* Fe₄Pt₃Ni (I4/mmm, no. 139): SevenNet-l3i5 (machine-learned potential) incompressibility 184 GPa
* C₁₈H₄₈Si₄Sn (R3, no. 146): r²SCAN+rVV10 incompressibility 10 GPa
* NiMn3Ge4O16 (Immm): r²SCAN+U incompressibility 251 GPa
* Pd₃SbAs (C2/m, no. 12): r²SCAN incompressibility 111 GPa